DFT results

FeKRhS₃ (space group P2₁/m) by DFT (r2SCAN) => electric field gradient (EFG) V_zz at rhodium nuclei 1.36 ×10²¹ V/m², EFG asymmetry (Rh) 0.70
CuPd₂Sr₆ (space group C2/m) by r2SCAN+rVV10 => electric field gradient (EFG) V_zz at palladium nuclei -0.68 ×10²¹ V/m², EFG asymmetry (Pd) 0.38, magnitude of C_Q(Pd) 10.9 MHz, highest-frequency Pd NQR line 3.17 MHz, electric field gradient (EFG) V_zz at copper nuclei 0.53 ×10²¹ V/m², EFG asymmetry (Cu) 0.18